Simulation summary

Ba2ScPaO6 (space group Fm-3m) by r²SCAN => volumetric mass density 6.85 g/cc, energy above the convex hull of competing phases -57 meV atom⁻¹, cohesion energy 6.80 eV per atom
L10 NiCu (space group P4/mmm) by r²SCAN => ab-plane electron-phonon resistivity at 300 K 3.937 uOhm cm, ρ_c (phonon-limited, 300 K) 4.194 uOhm cm, dimensionless electron–phonon coupling λ_el-ph 0.138, mean free path of electrons at 300 K 19.26 nm
AgAuF4 (space group I4/mcm) by r2SCAN+rVV10 => Brillouin figure (n⁷p²/ρv)_max 4502.6 10⁻⁹ m² s/kg, pressure dependence of the mean index of refraction d⟨n⟩/dP 41.01 10⁻³ per GPa, max. stress optical coefficient (SOC) 58 per TPa, highest AO figure of merit for longitudinal acoustic waves 205.69 10⁻¹⁵ s³/kg
SrCo3(P2O7)2 (space group P21/c) by r2SCAN+U => net magnetization 0.00 Bohr magnetons per atom